At the r2SCAN+rVV10 level, Cs2LuAuI6 (space group Fm-3m) shows a cell volume V (Z = 4) of 1666 Å³.

According to r2SCAN+U, LiNi3F12 (space group R3) has a cell volume V (hexagonal axes) of 508.8 Å³ and a number of formula units Z of 3.

According to HSE06, CaCo2N2 (space group I4/mcm) has a cell volume V of 271.3 Å³ and a number of atoms in the cell of 20.

According to SevenNet-l3i5 (machine-learned potential), Ag<sub>4</sub>Pd<sub>4</sub>Mg (space group I4/mmm) has a cell volume (Z = 2) of 299.3 Å³.